Computed values

| Formula | Space group | Case | Theory | Surface energy of the most stable (001) termination [J/m2] | Work function Φ of the (001) surface (lowest-energy termination) [eV] | top-view platinum content of the (001) facet [%] |
|---|---|---|---|---|---|---|
| Pt2Si3 | P-4m2 | face: (0 0 1), element: Pt | r2SCAN | 0.70 | 4.71 | 45 |